DFT results

ZrMo2Al4 [I4/mmm] | r2SCAN meta-GGA | intraband plasma frequency 3.26 eV | RMS Fermi velocity 3.83 ×10⁵ m/s | resistivity–mean free path product (ρλ) 19.8 ×10⁻¹⁶ Ω m² | lowest Drude plasma frequency 3.16 eV | maximum plasma frequency 3.46 eV | ρλ along the most favorable axis 18.6 ×10⁻¹⁶ Ω m²
In₃Ni₃Mg₂ [P6₃/mcm] | r2SCAN meta-GGA | intraband plasma frequency 3.82 eV | RMS Fermi velocity 5.58 ×10⁵ m/s | resistivity–mean free path product (ρλ) 20.5 ×10⁻¹⁶ Ω m² | lowest Drude plasma frequency 3.81 eV | maximum plasma frequency 3.86 eV | ρλ along the most favorable axis 18.1 ×10⁻¹⁶ Ω m²
AlZn₃Ag₄Ca₂ [P-4m2] | r2SCAN meta-GGA | intraband plasma frequency 5.67 eV | RMS Fermi velocity 7.37 ×10⁵ m/s | resistivity–mean free path product (ρλ) 12.1 ×10⁻¹⁶ Ω m² | lowest Drude plasma frequency 4.69 eV | maximum plasma frequency 6.10 eV | ρλ along the most favorable axis 10.3 ×10⁻¹⁶ Ω m²
Sc6Co5Cu [Immm] | r2SCAN meta-GGA | intraband plasma frequency 4.31 eV | RMS Fermi velocity 5.34 ×10⁵ m/s | resistivity–mean free path product (ρλ) 15.3 ×10⁻¹⁶ Ω m² | lowest Drude plasma frequency 4.15 eV | maximum plasma frequency 4.56 eV | ρλ along the most favorable axis 13.4 ×10⁻¹⁶ Ω m²
Sc4BSeS2 [I-4m2] | r2SCAN meta-GGA | intraband plasma frequency 3.41 eV | RMS Fermi velocity 5.69 ×10⁵ m/s | resistivity–mean free path product (ρλ) 24.3 ×10⁻¹⁶ Ω m² | lowest Drude plasma frequency 2.92 eV | maximum plasma frequency 3.64 eV | ρλ along the most favorable axis 22.4 ×10⁻¹⁶ Ω m²
In₅Rh₆Ca [Cmmm] | r2SCAN meta-GGA | intraband plasma frequency 3.93 eV | RMS Fermi velocity 6.95 ×10⁵ m/s | resistivity–mean free path product (ρλ) 24.2 ×10⁻¹⁶ Ω m² | lowest Drude plasma frequency 3.54 eV | maximum plasma frequency 4.24 eV | ρλ along the most favorable axis 20.5 ×10⁻¹⁶ Ω m²
Al₄Au₃RhY₂ [P-4m2] | r2SCAN meta-GGA | intraband plasma frequency 4.35 eV | RMS Fermi velocity 4.77 ×10⁵ m/s | resistivity–mean free path product (ρλ) 13.6 ×10⁻¹⁶ Ω m² | lowest Drude plasma frequency 3.20 eV | maximum plasma frequency 4.82 eV | ρλ along the most favorable axis 10.8 ×10⁻¹⁶ Ω m²
TbCo2Si2 [I4/mmm] | r2SCAN meta-GGA | intraband plasma frequency 4.07 eV | RMS Fermi velocity 4.62 ×10⁵ m/s | resistivity–mean free path product (ρλ) 14.9 ×10⁻¹⁶ Ω m² | lowest Drude plasma frequency 3.46 eV | maximum plasma frequency 5.08 eV | ρλ along the most favorable axis 10.9 ×10⁻¹⁶ Ω m²
CrIn₄Br₇ [C2/m] | r2SCAN+U+rVV10 | intraband plasma frequency 1.53 eV | RMS Fermi velocity 3.22 ×10⁵ m/s | resistivity–mean free path product (ρλ) 83.7 ×10⁻¹⁶ Ω m² | lowest Drude plasma frequency 0.50 eV | maximum plasma frequency 2.48 eV | ρλ along the most favorable axis 35.5 ×10⁻¹⁶ Ω m²
Pt₆Ni₅W [Immm] | r2SCAN meta-GGA | intraband plasma frequency 3.45 eV | RMS Fermi velocity 2.98 ×10⁵ m/s | resistivity–mean free path product (ρλ) 14.4 ×10⁻¹⁶ Ω m² | lowest Drude plasma frequency 2.76 eV | maximum plasma frequency 3.90 eV | ρλ along the most favorable axis 11.4 ×10⁻¹⁶ Ω m²
InAg₇F₁₂ [R-3] | r2SCAN meta-GGA | intraband plasma frequency 0.88 eV | RMS Fermi velocity 1.00 ×10⁵ m/s | resistivity–mean free path product (ρλ) 68.3 ×10⁻¹⁶ Ω m² | lowest Drude plasma frequency 0.65 eV | maximum plasma frequency 0.97 eV | ρλ along the most favorable axis 57.4 ×10⁻¹⁶ Ω m²
PtCuSe₄ [P2/m] | r2SCAN meta-GGA | intraband plasma frequency 3.17 eV | RMS Fermi velocity 4.30 ×10⁵ m/s | resistivity–mean free path product (ρλ) 22.8 ×10⁻¹⁶ Ω m² | lowest Drude plasma frequency 2.27 eV | maximum plasma frequency 3.69 eV | ρλ along the most favorable axis 17.7 ×10⁻¹⁶ Ω m²
CaPdGa4 [Pmma] | r2SCAN meta-GGA | intraband plasma frequency 4.52 eV | RMS Fermi velocity 6.57 ×10⁵ m/s | resistivity–mean free path product (ρλ) 17.4 ×10⁻¹⁶ Ω m² | lowest Drude plasma frequency 4.29 eV | maximum plasma frequency 4.72 eV | ρλ along the most favorable axis 16.8 ×10⁻¹⁶ Ω m²
Pd₃NiCr [C2/c] | r2SCAN meta-GGA | intraband plasma frequency 2.46 eV | RMS Fermi velocity 1.80 ×10⁵ m/s | resistivity–mean free path product (ρλ) 16.8 ×10⁻¹⁶ Ω m² | lowest Drude plasma frequency 1.94 eV | maximum plasma frequency 3.20 eV | ρλ along the most favorable axis 10.9 ×10⁻¹⁶ Ω m²
La4Ge3Si [Pmm2] | r2SCAN meta-GGA | intraband plasma frequency 2.88 eV | RMS Fermi velocity 4.04 ×10⁵ m/s | resistivity–mean free path product (ρλ) 24.9 ×10⁻¹⁶ Ω m² | lowest Drude plasma frequency 1.90 eV | maximum plasma frequency 3.96 eV | ρλ along the most favorable axis 13.4 ×10⁻¹⁶ Ω m²
MgVPt6 [P4/mmm] | r2SCAN meta-GGA | intraband plasma frequency 4.04 eV | RMS Fermi velocity 3.39 ×10⁵ m/s | resistivity–mean free path product (ρλ) 11.0 ×10⁻¹⁶ Ω m² | lowest Drude plasma frequency 3.06 eV | maximum plasma frequency 4.46 eV | ρλ along the most favorable axis 9.25 ×10⁻¹⁶ Ω m²
AuPt₂Ba₃ [Cmmm] | r2SCAN meta-GGA | intraband plasma frequency 3.88 eV | RMS Fermi velocity 7.04 ×10⁵ m/s | resistivity–mean free path product (ρλ) 23.5 ×10⁻¹⁶ Ω m² | lowest Drude plasma frequency 3.49 eV | maximum plasma frequency 4.10 eV | ρλ along the most favorable axis 20.8 ×10⁻¹⁶ Ω m²
AlHf₂ [I4/mcm] | r2SCAN meta-GGA | intraband plasma frequency 3.54 eV | RMS Fermi velocity 3.32 ×10⁵ m/s | resistivity–mean free path product (ρλ) 14.3 ×10⁻¹⁶ Ω m² | lowest Drude plasma frequency 2.87 eV | maximum plasma frequency 4.59 eV | ρλ along the most favorable axis 9.32 ×10⁻¹⁶ Ω m²
Ir₃YP₂ [C2/m] | r2SCAN meta-GGA | intraband plasma frequency 2.21 eV | RMS Fermi velocity 3.85 ×10⁵ m/s | resistivity–mean free path product (ρλ) 40.6 ×10⁻¹⁶ Ω m² | lowest Drude plasma frequency 1.31 eV | maximum plasma frequency 2.70 eV | ρλ along the most favorable axis 25.8 ×10⁻¹⁶ Ω m²
Pt₆PdNi₅ [Cmmm] | r2SCAN meta-GGA | intraband plasma frequency 5.97 eV | RMS Fermi velocity 4.61 ×10⁵ m/s | resistivity–mean free path product (ρλ) 7.49 ×10⁻¹⁶ Ω m² | lowest Drude plasma frequency 5.25 eV | maximum plasma frequency 6.45 eV | ρλ along the most favorable axis 6.68 ×10⁻¹⁶ Ω m²
Ru2GaAl [Fm-3m] | r2SCAN meta-GGA | intraband plasma frequency 7.23 eV | RMS Fermi velocity 5.69 ×10⁵ m/s | resistivity–mean free path product (ρλ) 5.96 ×10⁻¹⁶ Ω m²
La₄BaSe₅ [C2/m] | r2SCAN+rVV10 | intraband plasma frequency 3.86 eV | RMS Fermi velocity 5.70 ×10⁵ m/s | resistivity–mean free path product (ρλ) 19.4 ×10⁻¹⁶ Ω m² | lowest Drude plasma frequency 3.26 eV | maximum plasma frequency 4.31 eV | ρλ along the most favorable axis 16.5 ×10⁻¹⁶ Ω m²
Mo₅C₂ [C2/c] | r2SCAN meta-GGA | intraband plasma frequency 3.56 eV | RMS Fermi velocity 3.22 ×10⁵ m/s | resistivity–mean free path product (ρλ) 13.4 ×10⁻¹⁶ Ω m² | lowest Drude plasma frequency 3.12 eV | maximum plasma frequency 3.85 eV | ρλ along the most favorable axis 12.0 ×10⁻¹⁶ Ω m²
ordered YRh₂Ga₁.₅Al₀.₅ [P-4m2] | r2SCAN meta-GGA | intraband plasma frequency 4.32 eV | RMS Fermi velocity 5.29 ×10⁵ m/s | resistivity–mean free path product (ρλ) 14.5 ×10⁻¹⁶ Ω m² | lowest Drude plasma frequency 3.63 eV | maximum plasma frequency 4.63 eV | ρλ along the most favorable axis 12.5 ×10⁻¹⁶ Ω m²
Nb₂GaS₄ [Imm2] | r2SCAN meta-GGA | intraband plasma frequency 2.47 eV | RMS Fermi velocity 3.53 ×10⁵ m/s | resistivity–mean free path product (ρλ) 29.7 ×10⁻¹⁶ Ω m² | lowest Drude plasma frequency 1.54 eV | maximum plasma frequency 3.04 eV | ρλ along the most favorable axis 19.4 ×10⁻¹⁶ Ω m²
ScWCr4 [F-43m] | r2SCAN meta-GGA | intraband plasma frequency 4.52 eV | RMS Fermi velocity 4.43 ×10⁵ m/s | resistivity–mean free path product (ρλ) 11.0 ×10⁻¹⁶ Ω m²
Fe14CoGa [Cmmm] | r2SCAN meta-GGA | intraband plasma frequency 4.80 eV | RMS Fermi velocity 4.92 ×10⁵ m/s | resistivity–mean free path product (ρλ) 12.8 ×10⁻¹⁶ Ω m² | lowest Drude plasma frequency 4.68 eV | maximum plasma frequency 5.02 eV | ρλ along the most favorable axis 10.8 ×10⁻¹⁶ Ω m²
YMnC2 [Amm2] | r2SCAN meta-GGA | intraband plasma frequency 3.02 eV | RMS Fermi velocity 3.87 ×10⁵ m/s | resistivity–mean free path product (ρλ) 21.7 ×10⁻¹⁶ Ω m² | lowest Drude plasma frequency 2.33 eV | maximum plasma frequency 3.54 eV | ρλ along the most favorable axis 16.9 ×10⁻¹⁶ Ω m²
Au₂Pd₈P [Immm] | r2SCAN meta-GGA | intraband plasma frequency 3.92 eV | RMS Fermi velocity 4.93 ×10⁵ m/s | resistivity–mean free path product (ρλ) 16.9 ×10⁻¹⁶ Ω m² | lowest Drude plasma frequency 3.24 eV | maximum plasma frequency 4.26 eV | ρλ along the most favorable axis 15.0 ×10⁻¹⁶ Ω m²
PtPdRhZr [Pmmm] | r2SCAN meta-GGA | intraband plasma frequency 4.26 eV | RMS Fermi velocity 3.56 ×10⁵ m/s | resistivity–mean free path product (ρλ) 11.1 ×10⁻¹⁶ Ω m² | lowest Drude plasma frequency 4.16 eV | maximum plasma frequency 4.44 eV | ρλ along the most favorable axis 9.23 ×10⁻¹⁶ Ω m²
ZnPt₃B [C2/m] | r2SCAN meta-GGA | intraband plasma frequency 5.69 eV | RMS Fermi velocity 7.77 ×10⁵ m/s | resistivity–mean free path product (ρλ) 12.4 ×10⁻¹⁶ Ω m² | lowest Drude plasma frequency 4.60 eV | maximum plasma frequency 6.40 eV | ρλ along the most favorable axis 10.0 ×10⁻¹⁶ Ω m²
CaMgAu [Pnma] | r2SCAN meta-GGA | intraband plasma frequency 4.55 eV | RMS Fermi velocity 6.25 ×10⁵ m/s | resistivity–mean free path product (ρλ) 16.1 ×10⁻¹⁶ Ω m² | lowest Drude plasma frequency 4.14 eV | maximum plasma frequency 4.83 eV | ρλ along the most favorable axis 13.5 ×10⁻¹⁶ Ω m²